Calculated properties

RhSbAs in P21/c, Si on As's site, in the growth that favours it most; r2SCAN with HSE06 band edges; midgap formation energy 0.71 eV